Computed values

With r2SCAN meta-GGA, we obtain for Cu2AuGe in Pmma a volume of the unit cell (Z = 20) of 1260 Å³.